According to r2SCAN+rVV10, BaGa2GeSe6 (space group #1) has a cell volume V of 265.3 Å³ and a number of atoms in the cell of 10.

At the LDA level, CsNa2CuSe2 (space group P4mm) shows a cell volume V of 168.2 Å³, a number of formula units Z of 1 and a volume per atom of 28.04 Å³.